First-principles data

With MACE-MPA-0 (machine-learned potential), we obtain for LaY2Fe9 (R-3m) a unit cell volume (hexagonal axes) of 574.8 Å³ and a number of atoms in the cell of 36.